First-principles data

DFT-r2SCAN run on tetragonal potassium monogermanide (#142) finished: bandgap pressure coefficient α_P = 98.5 meV/GPa, computed derivative of the band gap with respect to ln V = -1.73 eV, computed change in the smallest direct energy gap per unit volumetric strain = -1.96 eV, bulk modulus under hydrostatic loading = 17.5 GPa
DFT-r2SCAN run on monoclinic Sc4TiO4Se4 (#12) finished: energy above the convex hull = 47 meV per atom, cohesive energy = 5.99 eV per atom, mass density = 4.70 g cm⁻³
DFT-r2SCAN run on Li2AuTl (F-43m) finished: R(450 nm) = 55 %, R(550 nm) = 82 %, R(633 nm) = 85 %, R(650 nm) = 86 %
DFT-r2SCAN run on monoclinic MgPuF5 (#15) finished: energy above the convex hull = 93 meV per atom, cohesive energy = 5.28 eV per atom, mass density = 5.63 g cm⁻³, formation energy with SOC = -3.925 eV per atom